When an O vacancy (V_O) in LSO (LSO) (Wyckoff site 8f, x = 0.09, y = 0.49, z = 0.14) is calculated with r2SCAN with HSE06 band edges (remark: further charges may be stable), the transition level ε(0/2+) measured from the VBM is 3.52 eV and the transition level ε(0/2+) measured down from the CBM is 2.73 eV.